Q: What does vdW-DF2 give for tetradymite Bi2Te2S?
A: The lowest optical phonon at the zone centre (negative if imaginary) is 30.35 cm⁻¹.

Task: estimate the r²SCAN result for hexagonal LaCuSi in P6_3/mmc, No. 194 (on the lattice of LaZnSi).
Answer: lowest optical phonon at the zone centre (negative if imaginary) 74.04 cm⁻¹

Q: What does PET-OMat-S (machine-learned potential) give for YRuIn5 in P4/mmm?
A: The lowest optical phonon at the zone centre (negative if imaginary) is 65.52 cm⁻¹.

Task: estimate the HSE06 result for RbSnH2 in C2.
Answer: lowest optical phonon at the zone centre (negative if imaginary) 42.05 cm⁻¹

Q: What does r²SCAN give for orthorhombic Sc4Bi2AsTe in Cmmm, No. 65?
A: The lowest optical phonon at the zone centre (negative if imaginary) is 66.52 cm⁻¹.

Q: What does r2SCAN+D3(BJ) give for Cs2K2OAt2 in I4/mmm?
A: The lowest optical phonon at the zone centre (negative if imaginary) is 27.08 cm⁻¹, the mean electronic relative permittivity is 3.141 and the long-wavelength refractive index (mean over directions) is 1.772.

Task: estimate the PBEsol result for monoclinic MgY2F8 in C2/m, No. 12 (+1.5% uniaxial strain along [010]).
Answer: lowest optical phonon at the zone centre (negative if imaginary) 109.0 cm⁻¹, mean electronic relative permittivity 2.381 and long-wavelength refractive index (mean over directions) 1.543

Task: estimate the rVV10 result for CdSbO2F in P21/m (+1% biaxial strain in the (100) plane, other dimensions held).
Answer: lowest optical phonon at the zone centre (negative if imaginary) -46.91 cm⁻¹

Q: What does MACE-MPA-0 (machine-learned potential) give for rhombohedral BeHgMg2Te4 in R3m, No. 160?
A: The lowest optical phonon at the zone centre (negative if imaginary) is 22.81 cm⁻¹.

Task: estimate the PET-OMAD-S (machine-learned potential) result for monoclinic Ga2AlAsTe3 in Cm, No. 8.
Answer: lowest optical phonon at the zone centre (negative if imaginary) 34.14 cm⁻¹

Task: estimate the r²SCAN result for monoclinic ordered PbSnSeS0.5Te0.5 in Cm, No. 8 (+3% biaxial strain in the (001) plane, other dimensions held) (remark: doubtful: the cells may differ in a second way, such as a distortion that only some of them made, so their differences needn't come from the stated change).
Answer: lowest optical phonon at the zone centre (negative if imaginary) 21.81 cm⁻¹

Task: estimate the PBEsol result for rhombohedral LaNiAuGa in R3m, No. 160.
Answer: lowest optical phonon at the zone centre (negative if imaginary) 91.66 cm⁻¹

Q: What does PET-OMat-S (machine-learned potential) give for Ag2BC2 in I4/mmm (on the lattice of Mg2BC2)?
A: The lowest optical phonon at the zone centre (negative if imaginary) is 60.23 cm⁻¹.

Task: estimate the LDA result for tetragonal silicon arsenide (SiAs) in I4mm, No. 107.
Answer: lowest optical phonon at the zone centre (negative if imaginary) 232.2 cm⁻¹

Q: What does r²SCAN give for hexagonal beryllium oxide (BeO) in P6_3/m, No. 176 (at 6 GPa)?
A: The lowest optical phonon at the zone centre (negative if imaginary) is 240.7 cm⁻¹, the mean lattice thermal conductivity at 300 K is 89.31 W/(m K), the lattice thermal conductivity across the c axis at 300 K is 57.62 W/(m K), the lattice thermal conductivity along the c axis at 300 K is 152.7 W/(m K) and the mean lattice thermal conductivity at 300 K with a single isotope of each element is 89.57 W/(m K).
Measurements on BeO (P63mc) at ambient pressure find a thermal conductivity of 2.2 W/(cm K) (ceramic, 99.5% BeO). Measurements on BeO (bromellite, P63mc) at ambient pressure find a thermal conductivity of 370 W/(m K) (in the basal plane). Measurements on BeO (wurtzite, P63mc) at ambient pressure find a thermal conductivity of 260 W/(m K).

Task: estimate the PET-MAD-S 1.6 (machine-learned potential) result for orthorhombic LaNiO3 in Imma, No. 74.
Answer: lowest optical phonon at the zone centre (negative if imaginary) 61.75 cm⁻¹

Task: estimate the PET-OMAD-S (machine-learned potential) result for tetragonal La2ScSnN in P4/mmm, No. 123.
Answer: lowest optical phonon at the zone centre (negative if imaginary) 32.01 cm⁻¹

Task: estimate the r²SCAN result for monoclinic SnSi4Ge2C in Pm, No. 6.
Answer: lowest optical phonon at the zone centre (negative if imaginary) 59.97 cm⁻¹

Q: What does r²SCAN give for LaSc3S4 in Pm-3m (+0.75% biaxial strain in the (001) plane)?
A: The lowest optical phonon at the zone centre (negative if imaginary) is 93.28 cm⁻¹.

Q: What does PBEsol give for AuCuAl2O4 in P-6m2 (at 4 GPa)?
A: The lowest optical phonon at the zone centre (negative if imaginary) is 68.30 cm⁻¹.

Task: estimate the PET-MAD-S 1.6 (machine-learned potential) result for hexagonal LaAl3C3 in P6_3/mmc, No. 194.
Answer: lowest optical phonon at the zone centre (negative if imaginary) -88.17 cm⁻¹

Task: estimate the SOGGA result for tetragonal CdSiN2 in I-42d, No. 122 (-1.2% biaxial strain in the (001) plane).
Answer: lowest optical phonon at the zone centre (negative if imaginary) 125.7 cm⁻¹, mean electronic relative permittivity 5.806, long-wavelength refractive index (mean over directions) 2.410 and birefringence (extraordinary less ordinary index) -0.067

Q: What does Stillinger-Weber (force field) give for orthorhombic ordered Hg0.25Zn0.75Se0.25Te0.75 in Pmm2, No. 25 (+3.38% shear strain between [100] and [010])?
A: The lowest optical phonon at the zone centre (negative if imaginary) is 47.13 cm⁻¹.

Task: estimate the LDA result for Zn2Cl3Br in Pmm2.
Answer: lowest optical phonon at the zone centre (negative if imaginary) 41.27 cm⁻¹

Task: estimate the EAM (force field) result for cubic PdAl2 in Fm-3m, No. 225 (+6.75% shear strain between [110] and [001]).
Answer: lowest optical phonon at the zone centre (negative if imaginary) 203.7 cm⁻¹

Task: estimate the r²SCAN result for Cd3Zn3SeTe5 in P3m1 (at 0.5 GPa).
Answer: lowest optical phonon at the zone centre (negative if imaginary) 19.89 cm⁻¹

Task: estimate the LDA result for L12 Pt3Al.
Answer: lowest optical phonon at the zone centre (negative if imaginary) 103.2 cm⁻¹

Q: What does PBEsol give for tetragonal Ga2AlP3 in I-4m2, No. 119?
A: The lowest optical phonon at the zone centre (negative if imaginary) is 95.56 cm⁻¹, the mean lattice thermal conductivity at 300 K is 44.97 W/(m K), the lattice thermal conductivity across the c axis at 300 K is 47.91 W/(m K) and the mean lattice thermal conductivity at 300 K with a single isotope of each element is 46.17 W/(m K).

Q: What does LDA give for monoclinic nickel diarsenide (NiAs2) in C2/c, No. 15?
A: The lowest optical phonon at the zone centre (negative if imaginary) is 28.78 cm⁻¹.

Q: What does r²SCAN give for rhombohedral PdCu2Sn4 in R-3m, No. 166?
A: The lowest optical phonon at the zone centre (negative if imaginary) is 58.34 cm⁻¹.

Task: estimate the PBEsol result for monoclinic Ag2CdSiSeTe3 in Cm, No. 8.
Answer: lowest optical phonon at the zone centre (negative if imaginary) 27.36 cm⁻¹

Q: What does PBEsol give for trigonal Co2GaGe2 in P-3m1, No. 164?
A: The lowest optical phonon at the zone centre (negative if imaginary) is 139.5 cm⁻¹, the resistivity from phonons at 300 K (in the basal plane) is 9.807 μΩ cm, the resistivity from phonons at 300 K (along c) is 18.24 μΩ cm, the electron-phonon coupling constant λ is 0.162 and the electrons' mean free path at 300 K is 15.44 nm.